First-principles data

When B3 La1 Pd6 [No. 187] is calculated with a learned potential, which relaxed it where DFT didn't, the volume after relaxation with a machine-learning potential only is 15.50 Å3/atom, the formation energy of the structure optimised solely with a machine-learnt potential is -0.359 eV atom⁻¹ and the ML-potential energy above competing phases at the potential's own optimised structure is 159 meV per atom.